DFT results

crystal & space group & theory & remark & result \\
\hline
thallium barium oxide TlBaO3 & Imma & DFT (r2SCAN) & - & unit-cell volume (Z = 4) 315.8 Å³ \\
CuPt-type InGaAs2 & - & DFT-PBE & - & unit cell volume (hexagonal axes) 323.7 Å³; number of atoms in the cell 12 \\
calcium manganese tantalum oxide Ca2MnTaO6 & P21/m & r2SCAN+U & - & volume of the unit cell (Z = 2) 235.8 Å³ \\
Pr5Bi4Te & I4/m & rev-vdW-DF2 & - & unit cell volume (20 atoms) 682.0 Å³ \\
Cu2AlBSe4 & I-4 & PBEsol+D3 & - & cell volume V 296.0 Å³; number of formula units Z 2; volume per atom 18.50 Å³ \\
Cu2SiSe3 & Cc & r2SCAN+D3 & - & volume of the conventional unit cell 487.0 Å³; number of atoms in the cell 24; volume per atom 20.29 Å³ \\
sodium iron titanium oxide Na2FeTiO4 & P2/m & DFT (r2SCAN) & - & conventional cell volume 85.28 Å³; number of atoms in the cell 8 \\
niobium titanium nitride Nb2TiN3 & I4/mmm & SevenNet-0 (machine-learned potential) & - & unit cell volume 129.3 Å³; number of atoms in the cell 12 \\
A-type Y2O3 & P-3m1 & optB88-vdW & - & unit cell volume (5 atoms) 68.05 Å³ \\
CaPoF6 & P42/m & hybrid DFT (HSE06) & - & unit cell volume (Z = 2) 228.6 Å³ \\
Sr2AlNbO6 & P4/mmm & PET-OMat-S (machine-learned potential) & - & cell volume V 124.6 Å³; number of formula units Z 1 \\
scandium indium aluminum nitride ScInAl2N4 & P-4m2 & PET-OMat-S+D3(BJ) (machine-learned potential) & - & unit-cell volume (8 atoms) 100.5 Å³; volume per atom 12.56 Å³ \\
CuAl2GeSiAs5 & C2 & hybrid DFT (HSE06) & - & cell volume (Z = 4) 878.0 Å³ \\
K2ZnI4 (potassium tetraiodozincate) & P21 & DFT (r2SCAN) & - & volume of the conventional unit cell (14 atoms) 608.6 Å³ \\
Ba2HfS4 & I4/mmm & r2SCAN+rVV10 & - & unit cell volume 381.5 Å³; number of formula units Z 2 \\
eitelite Na2Mg(CO3)2 & - & DFT (r2SCAN) & - & unit-cell volume (hexagonal axes) 341.9 Å³; number of atoms in the cell 33; volume per atom 10.36 Å³ \\
scandium nickel palladium antimonide Sc2NiPdSb2 & P-4m2 & DFT-PBEsol & - & cell volume V (Z = 1) 117.5 Å³; volume per atom 19.58 Å³ \\
TmNiBi intermetallic & F-43m & DFT (r2SCAN) & - & unit cell volume 258.5 Å³; number of formula units Z 4; volume per atom 21.54 Å³ \\
Zn4MoO7 & R3 & DFT (r2SCAN) & - & unit-cell volume (hexagonal axes) 639.7 Å³; number of formula units Z 3; volume per atom 17.77 Å³ \\
PdSn4 intermetallic & Ccce & rev-vdW-DF2 & - & volume of the unit cell (Z = 4) 486.6 Å³; volume per atom 24.33 Å³ \\
Mn3PtAs & P-4m2 & TM & doubtful: the cell isn't fully relaxed & unit cell volume (Z = 1) 90.92 Å³ \\
Ba2Ir2Al7In intermetallic & P2/m & DFT (r2SCAN) & - & unit-cell volume 267.9 Å³; number of atoms in the cell 12; volume per atom 22.32 Å³ \\
Ba2ScO3F & P4/nmm & DFT-PBEsol & - & cell volume V 228.8 Å³; number of formula units Z 2; volume per atom 16.34 Å³ \\
Zr4N4BrClI2 & C2 & r2SCAN+D3(BJ) & - & unit cell volume (24 atoms) 554.7 Å³ \\